Computed values

tetragonal Zr3Pd12Al (space group No. 123); r2SCAN meta-GGA; E_above_hull: 0.0 meV/atom; E_coh per atom: 5.17 eV per atom; DOS at the Fermi level: 0.12 per eV per atom; γ_bare: 4.5 mJ/(mol K²); volumetric mass density: 10.49 g/cm3
monoclinic Ta2MoCN2 (space group No. 6); PBEsol+DMFT; γ: 2.268 mJ/(mol K²)
Ca2Ti3O8 (space group C2/m); a learned potential, harmonic, on a structure that the potential relaxed and DFT didn't; MLIP ratio of the top to the bottom of the first phonon gap (1 if gapless): 1; vibrational zero-point energy calculated with a machine learning force field: 71.0 meV/atom; vibrational contribution to the entropy at T = 298 K (ML potential): 222 J/(mol K)
Rb2AcF6 (space group Immm); r2SCAN meta-GGA; E_above_hull: 101 meV/atom; E_coh per atom: 4.41 eV per atom; DOS at the Fermi level: 0.92 per eV per atom; γ_bare: 19.53 mJ/(mol K²); volumetric mass density: 4.58 g/cm3; heat of formation with spin-orbit effects included: -3.284 eV per atom
delafossite PdCoO2; PET-OMAD-S (machine-learned potential); lowest Γ-point phonon frequency excluding acoustic modes (imaginary reported as negative): 153.4 cm⁻¹; linear CTE α_avg (300 K): 5.851 ppm/K; linear thermal expansivity normal to the c-axis at 300 K: 6.595 ppm/K; linear thermal expansivity along c at 300 K: 4.362 ppm/K; average Grüneisen parameter at 300 K: 1.290; Cp(300 K): 71.68 J/(mol K)
hexagonal Ca3Mg (space group No. 194); r2SCAN meta-GGA; E_above_hull: 44 meV/atom; E_coh per atom: 2.00 eV per atom; DOS at the Fermi level: 1.14 per eV per atom; γ_bare: 10.72 mJ/(mol K²); volumetric mass density: 1.63 g/cm3
orthorhombic Rb2O2 (space group No. 71); r2SCAN meta-GGA; vibrational entropy at 50 K: 20.4 J/(mol K); vibrational entropy at 100 K: 54.8 J/(mol K); vibrational entropy at 200 K: 106.0 J/(mol K); vibrational entropy at 298 K: 140.4 J/(mol K); vibrational entropy at 600 K: 206.0 J/(mol K); vibrational entropy at 1000 K: 255.6 J/(mol K)
Ca3Pt9SiB2 (space group P-3m1); r2SCAN meta-GGA; E_above_hull: 96 meV/atom; E_coh per atom: 5.75 eV per atom; DOS at the Fermi level: 0.27 per eV per atom; γ_bare: 9.6 mJ/(mol K²); volumetric mass density: 12.69 g/cm3; heat of formation with spin-orbit effects included: -0.747 eV per atom
trigonal AcAlI (space group No. 164); r2SCAN+rVV10; E_above_hull: 0.0 meV/atom; E_coh per atom: 4.12 eV per atom; DOS at the Fermi level: 0.31 per eV per atom; γ_bare: 2.16 mJ/(mol K²); volumetric mass density: 5.85 g/cm3; heat of formation with spin-orbit effects included: -1.097 eV per atom
formicaite (C2H2CaO4); r2SCAN+rVV10; isochoric molar heat capacity at 50 K: 36.9 J/(mol K); isochoric molar heat capacity at 100 K: 75.6 J/(mol K); isochoric molar heat capacity at 200 K: 109.8 J/(mol K); isochoric molar heat capacity at 298 K: 126.0 J/(mol K); isochoric molar heat capacity at 600 K: 164.7 J/(mol K); isochoric molar heat capacity at 1000 K: 191.7 J/(mol K)
orthorhombic Ca2Cu2Sn3 (space group No. 63); r2SCAN meta-GGA; E_above_hull: 42 meV/atom; E_coh per atom: 3.52 eV per atom; DOS at the Fermi level: 0.35 per eV per atom; γ_bare: 5.88 mJ/(mol K²); volumetric mass density: 5.79 g/cm3; heat of formation with spin-orbit effects included: -0.417 eV per atom
tetragonal CsNaS (space group No. 129); r2SCAN+rVV10; isochoric molar heat capacity at 50 K: 31.2 J/(mol K); isochoric molar heat capacity at 100 K: 54.3 J/(mol K); isochoric molar heat capacity at 200 K: 68.4 J/(mol K); isochoric molar heat capacity at 298 K: 71.7 J/(mol K); isochoric molar heat capacity at 600 K: 74.1 J/(mol K); isochoric molar heat capacity at 1000 K: 74.4 J/(mol K)
monoclinic Co3PtCu4 (space group No. 10), -0.8% biaxial strain in the (001) plane; PBEsol+DMFT; γ: 145.12 mJ/(mol K²)
MnCo2Al3 (space group P4/mmm); r2SCAN meta-GGA; vibrational entropy at 50 K: 3.6 J/(mol K); vibrational entropy at 100 K: 24.0 J/(mol K); vibrational entropy at 200 K: 81.6 J/(mol K); vibrational entropy at 298 K: 129.6 J/(mol K); vibrational entropy at 600 K: 226.2 J/(mol K); vibrational entropy at 1000 K: 301.2 J/(mol K)
hexagonal HfNbCAs (space group No. 187); r2SCAN meta-GGA; E_above_hull: 12 meV/atom; E_coh per atom: 6.76 eV per atom; DOS at the Fermi level: 0.20 per eV per atom; γ_bare: 1.88 mJ/(mol K²); volumetric mass density: 9.93 g/cm3; heat of formation with spin-orbit effects included: -0.945 eV per atom
orthorhombic LaLuO3; r2SCAN meta-GGA; vibrational entropy at 50 K: 12.0 J/(mol K); vibrational entropy at 100 K: 38.5 J/(mol K); vibrational entropy at 200 K: 88.5 J/(mol K); vibrational entropy at 298 K: 127.5 J/(mol K); vibrational entropy at 600 K: 206.5 J/(mol K); vibrational entropy at 1000 K: 268.5 J/(mol K)